When Lu2TaNbO8 (No. 82) is calculated with HSE (remark: doubtful: it includes the strain energy of another functional's geometry), the energy of mixing from LuNbO4 and LuTaO4 in the I41/a structure is 0.169 meV/atom.